Computed values

1. Cd3 Hg1 S1 Te3 in R3m: DFT (LDA) conventional cell volume (hexagonal axes) 749.4 Å³, number of formula units Z 3
2. Cs1 Ge1 S5 Ta1 in P1̄: r2SCAN+rVV10 volume of the unit cell (16 atoms) 414.6 Å³, volume per atom 25.91 Å³
3. Hg1 Pb1 Se2 in Pmc2₁: PET-OMat-S (machine-learned potential) unit-cell volume 278.0 Å³, number of formula units Z 2
4. AlB3N4 in C2/m: PBE+D3(BJ) unit cell volume 311.0 Å³, number of formula units Z 4, volume per atom 9.717 Å³